At the r²SCAN level, O5Ti3 in C2/m, No. 12 shows a volume of the unit cell of 170.2 Å³, a number of formula units Z of 2 and a volume per atom of 10.64 Å³.
At the r²SCAN level, Ag2In3Ti3 in Immm, No. 71 shows a volume of the unit cell of 298.1 Å³ and a number of formula units Z of 2.